DFT results

r2SCAN+SOC gives Pd$_2$YLa (space group Fm$\bar{3}$m) a ΔH$_f$ of -0.81 eV atom⁻¹.
r2SCAN+rVV10 gives PaSeBr$_2$ (space group P2$_1$/m) a nearest-neighbour bond length d(Pa–Br) of 2.68 Å and a nearest-neighbour bond length d(Pa–Se) of 2.86 Å.
r2SCAN+rVV10 gives Pa-3 PdAs2(100) on I-42d AgGaSe2(101) (remark: this method failed a lab check: work of separation) a work of separation (WoS) of 0.80 J/m2.
DFT (PBEsol) gives MgZn5S5Se (space group P3m1) (on the lattice of CdZn5S5Se) a computed bandgap of 1.53 eV.
hybrid DFT (HSE06) predicts that Cu$_2$GeSeS$_2$ (space group Cc) (temperature: 300) has a phonon thermal conductivity in the direction of highest conductivity at room temperature from HSE06 Boltzmann transport calculations of 2.68 W/m·K, an average lattice thermal conductivity without isotope scattering at room temperature from the Boltzmann transport equation using HSE06 of 2.29 W/m·K, a τ$_{4ph}$⁻¹/τ$_{tot}$⁻¹ for heat-carrying phonons at room temperature (HSE06, Boltzmann equation) of 13.4 %, a phonon MFP at 50% of cumulative κ$_L$ at room temperature from the HSE06 Boltzmann transport equation of 79.2 nm, a lattice contribution to the a-axis thermal conductivity at room temperature (HSE06 + BTE) of 2.41 W/m·K and a lattice thermal conductivity κ$_b$ at room temperature from HSE06 BTE calculations of 2.13 W/m·K.
DFT (r2SCAN) gives PdFe$_2$Nb (space group P4/mmm) a nearest-neighbour bond length d(Fe–Pd) of 2.68 Å and a nearest-neighbour bond length d(Nb–Fe) of 2.68 Å.
DFT (PBEsol) predicts that Na4CuI5 (space group Immm) has a computed bandgap of 1.58 eV.
DFT (r2SCAN) gives Ni13Pd2 (space group P-1) a magnetic moment at the Pd site of 0.21 μB.
r2SCAN+rVV10 gives BiSc$_2$Te (space group R3m) a shear modulus G of 35.5 GPa, a modulus of elasticity of 90.2 GPa, a Poisson's ratio of 0.27, a theoretical density of 6.72 g/cc, an inverse volume compressibility of 64.7 GPa and a universal anisotropy of 0.43.
DFT (r2SCAN) predicts that Co$_2$Fe$_9$ (space group C2/m) has a ΔH$_f$ of -0.08 eV atom⁻¹.
hybrid DFT (HSE06) predicts that RhCoTi$_2$Sb$_2$ (space group Pm) has a computed bandgap of 1.09 eV.
hybrid DFT (HSE06) predicts that N on Se's site in Cu3In2GaSe6 (space group C2) (site 4c at 0.23 0.13 -0.0) has an acceptor level (0/-1) above E$_v$ of 0.04 eV and an acceptor level (0/-1) below E$_c$ of 0.91 eV.
hybrid DFT (HSE06) predicts that the Se$_{Si}$ defect in HfSiNO glass (atomic ratio Hf:Si:N:O = 18.2:18.2:18.2:45.5) (remark: this method failed its lab check in oxides; a learned potential made the glass; the carrier often lies away from the defect) has a site-to-site standard deviation of the ε(+2/+1) transition level relative to the valence band maximum of 0.53 eV, a site-to-site standard deviation of the ε(+1/0) transition level relative to the valence band maximum of 0.19 eV and a site-to-site standard deviation of the ε(+2/0) transition level relative to the valence band maximum of 0.28 eV.
PET-OMat-S (machine-learned potential) predicts that GaMnGe (space group P4/nmm) has a minimum optical phonon frequency ω$_{min}$ at the Γ point (imaginary modes negative) of 86.35 1/cm.
DFT (r2SCAN) predicts that Ga$_7$InN$_8$ (space group Cm) has a square root of the 1D mean-square displacement of N at 0 K of 4.9 pm, a square root of the 1D mean-square displacement of N at room temperature of 6.3 pm, a square root of the 1D mean-square displacement of Ga at 0 K of 3.5 pm, a square root of the 1D mean-square displacement of Ga at room temperature of 5.9 pm, a square root of the 1D mean-square displacement of In at 0 K of 3.2 pm and a square root of the 1D mean-square displacement of In at room temperature of 6.2 pm.
DFT (r2SCAN) predicts that SnAu$_{10}$Ba (space group Pmmm) has an imaginary part of the dielectric constant due to interband transitions at 3 eV of 9.4 and an imaginary part of the dielectric constant due to interband transitions at 5 eV of 5.3.